alphaII-VO(PO4), Li in an interstitial position, growth conditions giving the lowest defect formation energy / r2SCAN+rVV10 with HSE06 band edges / formation energy with Fermi level in mid gap: -0.22 eV
melilite-type Nd2Be2SiO7 / r²SCAN / electron density of states mass: 0.79 m_e / effective density of conduction states at 300 K: 1.8e+19 per cm³ / distance to the next conduction band: 0.25 eV